Simulation summary

crystal, space group, system, observed, theory, remark, result
SrCa3Al4Si4, #187, -, -, DFT-r2SCAN, -, density 2.58 g/cc; energy relative to competing phases 1 meV per atom; Fermi-level density of states 0.34 per eV per atom
orthorhombic NaTaO3, #62, -, -, r²SCAN shifted to the HSE06 gap, -, direct absorption onset at α = 1 μm⁻¹ 4.57 eV; calculated energy difference ΔE (absorption onset minus band gap) 0.36 eV; direct absorption onset at α = 10 μm⁻¹ 4.78 eV; absorption coefficient at 589 nm from direct transitions 0.00 per μm; maximum theoretical PV efficiency for a 0.5-micrometer-thick absorber (direct absorption only) 0.0 %
O3-NaTiS2, R-3m, -, -, DFT-r2SCAN, -, "bulk/shear modulus ratio 1.48; longitudinal speed of sound 6.31 km s⁻¹; shear sound velocity 3.76 km s⁻¹; mean sound velocity vm 4.17 km s⁻¹; Debye temperature θD 470 K; κph,min 1.1 W m⁻¹ K⁻¹"
P63/mmc Be(10-10) on Pnna GeAsSe(001), -, -, -, r²SCAN+rVV10, this method failed a lab check: work of separation, separation work 0.84 J m⁻²
KNaLaNbO5, P4/nmm, "O vacancy, site 8j at 0.02 0.02 0.68", -, r²SCAN with HSE06 band edges, further charges may be stable, number of unpaired electrons per defect of charge +2 0.00; number of unpaired electrons per defect of charge +1 1; number of unpaired electrons per defect of charge 0 0.00
θ-Al2O3, -, aluminum vacancy (V_Al), -, DFT-HSE06, v_Al(-3) may not be converged; shallow levels aren't counted, lowest charge at which the defect is stable -3 e
UV2O6, #162, -, -, DFT-PBEsol, -, net magnetization 0.44 Bohr magnetons per atom
CaYPt2, P4/mmm, "(110) surface, 9.8 Å film", -, r²SCAN+SOC, -, specific surface energy 1.01 J m⁻²
MgCd2HgTe4, #6, pressurized to 6 GPa, -, PBE0, without LO-TO splitting, ω_max(Γ) 300 cm-1
Mg5Rh6Si, #65, "(010) face, 19.3 Å slab", -, DFT-r2SCAN, -, specific surface energy 1.64 J m⁻²
Mg4TaNbN6, C2, -, -, DFT-PBEsol, -, volume per atom 12.2 Å^3/atom
NbWIr6, #187, -, -, DFT-r2SCAN, -, density of electronic states at εF 0.44 per eV per atom
SrZrGe2O7, #5, "(100) face, outermost layer GeO, subsurface O, from the bulk band edges", -, DFT-r2SCAN, -, E_vac − E_CBM 3.39 eV
Zr3TiSb2As2, #156, -, -, DFT-r2SCAN, -, shear modulus G 63.5 GPa; modulus of elasticity in tension 160 GPa; ν 0.26; density 6.88 g/cc; bulk modulus under hydrostatic loading 112 GPa; universal anisotropy index A^U 0.99
Cu3In, I4/mmm, "(100) surface, 5.7 Å film", -, DFT-HSE06, doubtful: it includes the strain energy of another functional's geometry, specific surface energy 1.15 J m⁻²
"F-43m SiC(111)B on F-43m GaN(111)A, fit 3", -, -, -, r²SCAN+rVV10, -, separation work 6.62 J m⁻²; shortest interatomic distance across the interface 1.94 Å; interface dipole 0.21 eV
Ba2Cu2TeSF2, P4mm, -, -, DFT-r2SCAN, -, K 58 GPa
MnHfSb2O8, #65, "(130) face, outermost layer a half layer of Sb, subsurface 2 O, from the bulk band edges", -, r²SCAN+U, -, surface ionization energy 5.46 eV
Sn(SO4)2, #14, -, -, a search for surface states (r²SCAN), may differ on a face or cut of like energy, calculated portion of the bandgap spanned by surface states 0.34 eV; calculated extent of occupied surface states into the band gap 0.29 eV; calculated intrusion of empty surface bands into the bulk gap 0.05 eV
orthorhombic Sb2S3, -, -, "refractive index = 3.308 (at 1550 nm, crystalline state, ellipsometry), electronic permittivity = 7.2 (orthorhombic, in the basal plane), size of the birefringence = 0.75 (stibnite, single crystal, at 589 nm, difference of two measured principal indices)", r²SCAN+rVV10 shifted to the HSE06 gap, -, refractive index extrapolated to infinite wavelength 3.37; high-frequency dielectric constant ε∞ 11.4; real refractive index (589 nm) 4.17; Δn (long-wavelength limit) 0.553; birefringence at a wavelength of 589 nm 0.980; direct absorption onset at α = 1 μm⁻¹ 1.98 eV
Cs2MnP2O7, Pnma, -, density = 3.775 g/cm³ (calculated from X-ray cell), r²SCAN+U, -, energy above the convex hull 0.0 meV per atom; density 3.76 g/cc
Cs2UF6, #164, -, -, r²SCAN+U, -, splitting between the top valence band and the next same-spin band 0.34 eV
Pb3Zr2TiO9, #156, -, -, DFT-r2SCAN, signs depend on the cell's orientation, second-order NLO tensor element d33 11.5 pm/V; second-order NLO tensor element d22 -5.48 pm/V; second-order NLO tensor element d31 1.84 pm/V
Pt6ZnGa, Cmmm, -, -, LDA (VWN), -, electronic density of states near the Fermi level (within about 0.4 eV) 0.935 states/eV per atom